Br2 Cd1 Cl6 Na6 (Fm-3m); r2SCAN+rVV10; ΔE$_{f}$: -1.90 eV/atom
intermetallic Co$_{8}$Pd (I4/mmm); r2SCAN with spin–orbit coupling; total spin magnetisation (μ₀M_spin): 1.75 T
rhombohedral K$_{2}$Sn$_{2}$O$_{3}$ (R-3m); r2SCAN; volumetric mass density: 4.05 g/cc; decomposition energy (negative if stable): 6 meV/atom; atomization energy per atom: 3.95 eV/atom [experiment: density = 3.98 g/cm³ (rhombohedral)]
BaCo$_{2}$Sb$_{2}$ (barium cobalt antimonide) (Fmmm); r2SCAN; volume: 23.0 Å³/atom
TiMoN$_{2}$ (titanium molybdenum nitride) (P4/mmm); r2SCAN; ΔE$_{f}$: -1.05 eV/atom
YSc3Zr2 (Cmcm); r2SCAN; magnetization M: 0.00 μB per atom
ordered Ba$_{0.125}$Sr$_{0.75}$Ca$_{0.125}$ (Pm-3); r2SCAN; single-crystal elastic constant C11: 30.8 GPa; single-crystal elastic constant C12: 1.6 GPa; single-crystal elastic constant C44: 3.5 GPa
Bi4As2Se3 (P-3m1), -3% uniaxial strain along [1-100]; rVV10; lowest zone-centre optic mode frequency (negative when imaginary): -29.90 cm⁻¹
Al11 N1 O15 (P1), carbon dopant on an oxygen site (C$_{O}$), 1a site at x = 0.78, y = 0.74, z = 0.99, growth conditions giving the lowest defect formation energy; r2SCAN with HSE06 band edges; formation energy at the VBM for charge state +4: -2.71 eV; formation energy at the VBM for charge state +3: -0.34 eV; formation energy at the VBM for charge state +1: 1.95 eV; formation energy at the VBM for charge state 0: 4.28 eV; formation energy at the VBM for charge state -1: 6.83 eV; formation energy at the VBM for charge state -2: 10.65 eV
I4/mcm TlInSe2(211) on R-3m LiRhO2(10-14); r2SCAN+rVV10 with HSE06 band edges; valence band step from LiRhO$_{2}$ to TlInSe$_{2}$: 0.420 eV; conduction band step from LiRhO$_{2}$ to TlInSe$_{2}$: -2.01 eV
Sr$_{4}$HfPbO$_{8}$ (strontium hafnium lead oxide) (P2/m), +2.25% [001]/[010] shear strain; HISS+SOC; calculated direct band gap: 4.343 eV; strain-induced change in total energy: 1.661 meV/atom; stress in shear: 1.578 GPa
Cl3 F1 (Cmc2$_{1}$); r2SCAN+rVV10; m$_{e}$* (DOS): 5.5 m_0; 300 K effective density of conduction-band states N$_{C}$: 3.2e+20 cm^-3; energy separation between the two lowest conduction bands: 0.00 eV; hole effective mass: 3.5 m_0; density of states effective mass of holes: 3.7 m_0; effective density of states at the valence band edge at 300 K: 1.8e+20 cm^-3
Y$_{7}$GaS$_{5}$ (yttrium gallium sulfide) (Cmcm); r2SCAN; normalized first moment of the occupied S 3p projected density of states about E$_{F}$: -5.41 eV
Cd1 Cu2 Ge1 Se1 Te3 (Cm), CB electrons; HSE06 with spin–orbit coupling; 600 K Seebeck coefficient when doped to 1e+18 carriers per cubic centimeter: -418 uV/K; 600 K Seebeck coefficient when doped to 1e+19 carriers per cubic centimeter: -237 uV/K; 600 K Seebeck coefficient when doped to 1e+20 carriers per cubic centimeter: -100 uV/K
C49-TiSi2 on InGaAs2(001); r2SCAN with HSE06 band edges (remark: this method failed a lab check: a barrier's change between two contacts on one III–V crystal; this method failed a lab check: a barrier's change between two nitrides or other such compounds on Si or Ge); n-type Schottky barrier height: -0.11 eV; p-type Schottky barrier height: 0.63 eV
intermetallic EuRhIn (Pnma); r2SCAN; mean Eu Bader volume: 19.9 Å^3; mean Rh Bader volume: 25.5 Å^3; mean In Bader volume: 22.1 Å^3
intermetallic TiVCr (I4mm); r2SCAN; wavelength of the reflectance dip: 490 nm; R at the reflectance dip: 50 %
SrNiC$_{2}$ (strontium nickel carbide) (Amm2), T/K = 300; r2SCAN; percentage ratio of third-order to harmonic forces under classical thermal sampling: 17; four-phonon percentage of the total scattering rate of heat-carrying phonons: 5; off-diagonal contribution to lattice thermal conductivity in percent: 0.00
Na$_{4}$Ga$_{3}$Ge$_{3}$O$_{12}$I sodalite; r2SCAN; high-frequency dielectric constant ε$_{∞}$: 2.63; ε$_{ionic}$: 3.36; refractive index n: 1.62; double refraction: 0.000; below-bandgap Fresnel reflectance: 0.056; electronic polarizability volume: 33.3 Å³ per formula unit
ordered Sc$_{0.5}$Ga$_{0.25}$Al$_{0.25}$N (P2/m), +1% strain applied along the [100] axis; PBEsol; calculated direct band gap: 1.100 eV
intermetallic TiCuAuGa (F-43m); r2SCAN; average net Bader charge per Ti atom: 1.40 e; average net Bader charge per Cu atom: 0.01 e; average net Bader charge per Au atom: -1.18 e; average net Bader charge per Ga atom: -0.23 e
Zr$_{5}$Al$_{2}$C$_{3}$ (zirconium aluminum carbide) (R-3m), dilute Cu dopant; r2SCAN; E$_{sol}$(Cu): 0.60 eV; enthalpy of solution of Cu at saturation: 1.11 eV; volume change per Cu solute atom: -1.6 Å^3; solution enthalpy difference (at saturation minus from the element): 0.51 eV
zircon-type YAsO4 (I41/amd), interstitial As, in the growth that favours it most; r2SCAN with HSE06 band edges; formation energy with the Fermi level at midgap: 4.35 eV
trirutile MgBi$_{2}$O$_{6}$, +2% strain applied along the [001] axis; PBEsol; volume: 12.9 Å³/atom
ordered Mg$_{0.5}$Hg$_{0.5}$Se (R3m); r2SCAN+rVV10 and r2SCAN (remark: signs depend on the cell's orientation); e$_{15}$: 0.12 C m⁻²; e$_{22}$: 0.30 C m⁻²; e$_{31}$: 0.17 C m⁻²; e$_{33}$: -0.37 C m⁻²
Ag2 K1 S4 Sb1 (I-42m); r2SCAN+rVV10 (remark: has imaginary modes); phonon ω$_{min}$ (imaginary modes negative): -11 cm⁻¹; upper limit of the phonon spectrum: 392 cm⁻¹; highest longitudinal-optic mode frequency at the Brillouin zone centre: 392 cm⁻¹
ordered ZnSe$_{0.25}$S$_{0.5}$Te$_{0.25}$ (Cm), +1.2% strain applied along the [100] axis; PET-OMat-S (machine-learned potential); lowest zone-centre optic mode frequency (negative when imaginary): 44.67 cm⁻¹
Mg$_{2}$ZnN$_{2}$ (magnesium zinc nitride) (I4/mmm), under an applied pressure of 8 GPa; PBEsol; lowest zone-centre optic mode frequency (negative when imaginary): 159.1 cm⁻¹; average lattice thermal conductivity at 300 K: 26.34 W/m-K; in-plane (⊥ c) lattice thermal conductivity at 300 K: 25.76 W/m-K; κ$_{ph}$ ∥ c at 300 K: 27.51 W/m-K; orientation-averaged phonon thermal conductivity at 300 K for isotopically pure material: 28.52 W/m-K
intermetallic CaPd$_{2}$Zn$_{3}$ (P6/mmm); r2SCAN; EFG V$_{zz}$ (Ca): 4.70 ×10²¹ V/m²; calcium electric field gradient (EFG) asymmetry parameter: 0.00; absolute value of the nuclear quadrupole coupling constant of calcium: 4.63 MHz; highest ν$_{NQR}$(Ca): 0.993 MHz; EFG V$_{zz}$ (Pd): 0.78 ×10²¹ V/m²; palladium electric field gradient (EFG) asymmetry parameter: 0.00
Sr$_{2}$CrWO$_{6}$ (strontium chromium tungsten oxide) (I4/mmm); r2SCAN+U; energy above hull (E$_{hull}$): 18 meV/atom; volumetric mass density: 6.92 g/cc
cubic SiC$_{2}$N$_{4}$(111)/trigonal thulium oxysulfide (0001); r2SCAN+rVV10; ideal work of separation (W$_{sep}$): 1.06 J/m²; minimum distance across the interface d$_{min}$: 1.65 Å; interface dipole: 0.59 eV
tetragonal BiOI (P4/nmm), holes; HSE06 with spin–orbit coupling; 300 K Seebeck coefficient when doped to 1e+18 carriers per cubic centimeter: 675 uV/K; 300 K Seebeck coefficient when doped to 1e+19 carriers per cubic centimeter: 477 uV/K; 300 K Seebeck coefficient when doped to 1e+20 carriers per cubic centimeter: 284 uV/K; 300 K Seebeck coefficient when doped to 1e+21 carriers per cubic centimeter: 119 uV/K